Simulation summary

We ran r2SCAN meta-GGA on Zn$_{5}$SeS$_{4}$ (P3m1, no. 156) and found that its mean longitudinal polar phonon is 40 meV.
We ran r2SCAN meta-GGA on GaO (Imm2) and found that its mean longitudinal polar phonon is 66 meV.